| Compound | Symmetry | Method | Result |
|---|---|---|---|
| BaMg3In2 intermetallic | C2/m, No. 12 | DFT-r2SCAN | cell volume per atom 29.1 Å³/atom |
| CaMnPa2O8 | Cmmm | DFT-r2SCAN | formation energy -3.23 eV atom⁻¹ |
| Na2CdCl4 | Pbam | DFT-r2SCAN | maximum phonon frequency 257 1/cm; highest Γ-point LO phonon wavenumber 257 1/cm; first moment of the normalized phonon density of states 139 1/cm; TD derived from the average phonon frequency 267 K; largest gap in the vibrational density of states (VDOS) 0 1/cm; zero-point vibrational energy (ZPVE) 25.9 meV per atom |
| CaCu9Cd2 intermetallic | P4/mbm, No. 127 | DFT-r2SCAN | cell volume per atom 14.4 Å³/atom |